When rhombohedral Br$_{7}$KPt$_{3}$ [R3, rhombohedral] is calculated with r2SCAN+rVV10, the D$_{calc}$ is 6.56 g/cm^3, the energy relative to competing phases is 99 meV atom⁻¹ and the E$_{coh}$ is 3.23 eV per atom.
We ran DFT (r2SCAN) on tetragonal CsNaO$_{3}$Ti [I4mm, tetragonal] and found that its D$_{calc}$ is 4.60 g/cm^3 and its E$_{coh}$ is 5.00 eV per atom.
When Cs4BiCl [P4/mmm] is calculated with r2SCAN+rVV10, the D$_{calc}$ is 3.92 g/cm^3, the energy relative to competing phases is 87 meV atom⁻¹ and the E$_{coh}$ is 2.21 eV per atom.
When LiBO2 [Iba2] (no spin) is calculated with r2SCAN+rVV10, the D$_{calc}$ is 2.26 g/cm^3 and the E$_{coh}$ is 5.96 eV per atom. Measurements on LiBO2 (P21/c) find a density of 2.18 g/cm³.
When orthorhombic F$_{7}$HfIn [Cmcm, orthorhombic] is calculated with DFT (r2SCAN), the D$_{calc}$ is 4.89 g/cm^3, the energy relative to competing phases is 39 meV atom⁻¹ and the E$_{coh}$ is 5.13 eV per atom.
We ran DFT (r2SCAN) on Hf5CuAl2 [I4/mcm] and found that its D$_{calc}$ is 10.86 g/cm^3, its energy relative to competing phases is 96 meV atom⁻¹, its E$_{coh}$ is 5.58 eV per atom and its total density of states (TDOS) at E$_{F}$ is 0.77 per eV per atom.
We ran DFT (r2SCAN) on KRh2As2 [I4/mmm] and found that its D$_{calc}$ is 6.11 g/cm^3, its energy relative to competing phases is -123 meV atom⁻¹, its E$_{coh}$ is 4.20 eV per atom and its total density of states (TDOS) at E$_{F}$ is 0.29 per eV per atom.
When triclinic NaPb$_{2}$RbSe$_{3}$ [P$\bar{1}$, triclinic] is calculated with DFT-PBEsol, the D$_{calc}$ is 5.87 g/cm^3.